Simulation summary

monoclinic Li6MnNi2O6 (C2/c, monoclinic) / PBE+U / cell volume: 551.4 Å³ / number of formula units Z: 4
Ti2Ag5 (I4/mmm) / r²SCAN / cell volume: 240.9 Å³ / number of atoms in the cell: 14
C3Si5 (R3m) / PBE / cell volume (hexagonal axes): 298.9 Å³ / number of atoms in the cell: 24
WO2 (Pbcn) / r²SCAN / cell volume: 130.7 Å³ / number of atoms in the cell: 12
tetragonal Sr2NiCoO6 (P4/mmm, tetragonal) / PBE / cell volume (Z = 1): 114.3 Å³ / volume per atom: 11.43 Å³
trigonal Ni2Ga2Ge (P-3m1, trigonal) / PBEsol / cell volume: 68.19 Å³ / number of formula units Z: 1
monoclinic Na3PrPm2S6 (C2/m, monoclinic) / r²SCAN / cell volume (24 atoms): 584.6 Å³
orthorhombic Ga2AlSb2As (C2221, orthorhombic) / PET-MAD-S 1.6 (machine-learned potential) / cell volume: 644.1 Å³ / number of formula units Z: 4
orthorhombic Sc2Se3 (Fddd, orthorhombic) / PBEsol / cell volume (80 atoms): 1854 Å³
monoclinic Ta3NbO4(AsO4)4 (P21, monoclinic) / r²SCAN / cell volume (56 atoms): 841.7 Å³ / volume per atom: 15.03 Å³
hexagonal BSe (P63/mmc, hexagonal) / HSE06 / cell volume (Z = 4): 148.2 Å³
rhombohedral SrCdSSe (R3m, rhombohedral) / r²SCAN / cell volume (hexagonal axes): 302.5 Å³ / number of formula units Z: 3
YAlO3 (Pnma) / r2SCAN, at 300 K with vibrations / cell volume (20 atoms): 205.8 Å³
Pt5Ni7 (Pmmm) / MACE-MPA-0 (machine-learned potential) / cell volume: 157.4 Å³ / number of atoms in the cell: 12 / volume per atom: 13.12 Å³
monoclinic ScCrO2(OH)2 (Cc, monoclinic) / r²SCAN / cell volume (Z = 4): 275.8 Å³
trigonal Y3As2Bi (P-3m1, trigonal) / PBEsol / cell volume: 309.3 Å³ / number of formula units Z: 2